Task: estimate the r²SCAN result for Sr₂AgO₂F (space group #166).
Answer: energy above the convex hull 84 meV atom⁻¹, atomisation energy per atom 4.70 eV/atom and density 4.81 g/cc

Task: estimate the HLE17 result for HfZr3S3Se5 (space group P3m1).
Answer: directional harmonic mean hole mass ⟨1/mh*⟩⁻¹ 0.360 m_e

Q: What does r²SCAN give for ZrCoRuSn (space group F-43m)?
A: The CIELAB lightness L* is 75 and the b* is 0.00.

Task: estimate the r²SCAN result for Y₅Si₂Se₂ (space group #64).
Answer: magnetization 0.10 T and P(EF) -12 %

Task: estimate the r²SCAN result for K₂IrBr₂Cl₄ (space group #139).
Answer: width of the magnon spectrum 150 meV

Task: estimate the PET-OMat-S+D3(BJ) (machine-learned potential) result for ScIn₂N₃ (scandium indium nitride) (space group #164) (biaxial ε∥ = -1.5%, (0001) plane).
Answer: strain energy per atom 7.080 meV atom⁻¹ and avg. in-plane stress (+ = tension) -6.341 GPa

Task: estimate the r²SCAN result for LiPdRhF6 (space group P-31c).
Answer: formation energy per atom -2.01 eV/atom

Q: What does r²SCAN give for Fe2NiAu (space group P4/mmm)?
A: The interband ε2 at 3 eV is 13 and the interband ε2 at 5 eV is 4.6.